First-principles data

Formula; Space group; Case; Theory; Result
Hf6O; #148; -; DFT-r2SCAN; "reflectance (λ = 450 nm) 51 %; reflectance (λ = 550 nm) 52 %; reflectance (λ = 633 nm) 54 %; reflectance (λ = 650 nm) 53 %"
LiSrSeI; #166; -; DFT-HSE06; calculated VBM–CBM gap 4.03 eV
Y7Co2Te2; #44; -; DFT-r2SCAN; "shear modulus 33.9 GPa; Young's modulus (Y) 85.2 GPa; ν 0.26; mass per unit volume 5.60 g/cm³; bulk modulus (K) 58.4 GPa; universal anisotropy index A^U 0.09"
Yb3O4Br; #63; -; DFT-r2SCAN; "opposite-spin valence band edge below the VBM 0.50 eV; energy separation between the spin-up and spin-down conduction band minima 3.74 eV"
CuSnP; #187; -; DFT-r2SCAN; mean atomic volume 18.9 Å^3/atom
CsCaGaS3; #63; -; r2SCAN+rVV10; "electron effective mass me* along the a direction 0.22 m_e; electron m* (∥ c) 0.62 m_e; electron effective mass along the b axis 1.5 m_e"
NiSiSe3; #12; at 300 K; r2SCAN+rVV10; "cubic anharmonic force as a percentage of the harmonic force at classical thermal displacements 17; percentage of the inverse lifetime of heat-carrying phonons due to four-phonon collisions 12; percentage contribution of tunneling to thermal conductivity 1"
Ta2MoN5; C2; -; DFT-r2SCAN; "mass per unit volume 9.15 g/cm³; energy above the lowest-energy combination of other phases 139 meV per atom; energy of cohesion 6.56 eV per atom"
Sc3Fe4Si4; #71; -; DFT-r2SCAN; magnetization M 0.00 μB/atom
hcp copper; -; +4.5% biaxial strain in the (0001) plane, other dimensions held; DFT-r2SCAN; "DOS within ~0.2 eV of EF 0.317 states/eV per atom; average Fermi velocity 10.00 10⁵ m/s; strain-induced change in total energy 45.98 meV per atom; mean in-plane normal stress in the tension-positive convention 12.88 GPa"
FrGdS2; #166; -; r2SCAN+rVV10; "electric field gradient (EFG) Vzz at francium nuclei -43.5 ×10²¹ V/m²; ηQ(Fr) 0.00; electric field gradient (EFG) Vzz at gadolinium nuclei 5.89 ×10²¹ V/m²; ηQ(Gd) 0.01; Gd NQCC (absolute value) 181 MHz; Gd NQR frequency ν_NQR (highest line) 90.4 MHz"
BaSrGeO4; #19; at 300 K; DFT-r2SCAN; "κ_lat (a axis) 1.2 W/m-K; b-direction phonon thermal conductivity kph 1.2 W/m-K; κL,c 1.2 W/m-K"